Simulation summary

alpha-NaFeO2-type KBiS2; r²SCAN (remark: doubtful); hole mass (harmonic mean over directions): 1.677 m_e
antifluorite Rb2Se, at a pressure of 0.5 GPa; GGA-PBEsol (remark: doubtful); hole mass (harmonic mean over directions): 2.253 m_e